Computed values

Calculations on La6CrGe2S14 (P1) with r2SCAN yield a nearest-neighbour Ge–S distance of 2.18 Å, a nearest-neighbour Cr–S distance of 2.49 Å and a nearest-neighbour La–S distance of 2.84 Å.
With r2SCAN+rVV10, we obtain for Fr2HgSe (Fm-3m) a nearest-neighbour Fr–Hg distance of 3.74 Å and a nearest-neighbour Fr–Se distance of 3.74 Å.
With r2SCAN+rVV10, we obtain for Cr$_2$SnTe$_4$ (Fd-3m, #227) a nearest-neighbour Cr–Te distance of 2.78 Å and a nearest-neighbour Sn–Te distance of 2.92 Å.
Calculations on Zr3Pd4Bi2Sb2 (I-42m) with r2SCAN yield a nearest-neighbour Zr–Pd distance of 2.66 Å, a nearest-neighbour Pd–Bi distance of 2.75 Å and a nearest-neighbour Pd–Sb distance of 2.77 Å.
With r2SCAN+rVV10, we obtain for C$_{14}$H$_{14}$Cl$_2$N$_2$OZn (P-1, #2) a nearest-neighbour H–C distance of 1.08 Å, a nearest-neighbour N–C distance of 1.29 Å, a nearest-neighbour C–O distance of 1.33 Å, a nearest-neighbour C–C distance of 1.38 Å, a nearest-neighbour N–Zn distance of 2.03 Å and a nearest-neighbour Zn–Cl distance of 2.20 Å.
Calculations on C$_9$H$_7$NO$_2$ (P2$_1$, #4) with r2SCAN+rVV10 yield a nearest-neighbour C–H distance of 1.08 Å, a nearest-neighbour C–O distance of 1.22 Å, a nearest-neighbour C–C distance of 1.38 Å and a nearest-neighbour C–N distance of 1.39 Å.
With r2SCAN+rVV10, we obtain for C$_{26}$H$_{22}$N$_4$O$_6$ (P-1, #2) a nearest-neighbour H–O distance of 0.98 Å, a nearest-neighbour C–H distance of 1.08 Å, a nearest-neighbour C–N distance of 1.33 Å and a nearest-neighbour C–O distance of 1.36 Å.
Calculations on Hf$_2$Zr$_3$Rh$_2$ (C2/m, #12) with r2SCAN yield a nearest-neighbour Zr–Rh distance of 2.67 Å and a nearest-neighbour Hf–Rh distance of 2.72 Å.
Calculations on Zr2EuRaO6 (P4/mmm) with r2SCAN yield a nearest-neighbour Zr–O distance of 2.05 Å, a nearest-neighbour Eu–O distance of 2.90 Å and a nearest-neighbour Ra–O distance of 2.96 Å.
Calculations on Sc$_2$Co (C2/m, #12) with r2SCAN yield a nearest-neighbour Sc–Co distance of 2.59 Å.
With r2SCAN, we obtain for ReAlGe (I4mm) a nearest-neighbour Re–Ge distance of 2.63 Å and a nearest-neighbour Al–Ge distance of 2.65 Å.
With r2SCAN+rVV10, we obtain for NaAgTiCl$_6$ (P312, #149) a nearest-neighbour Ti–Cl distance of 2.36 Å, a nearest-neighbour Ag–Cl distance of 2.70 Å and a nearest-neighbour Na–Cl distance of 2.80 Å.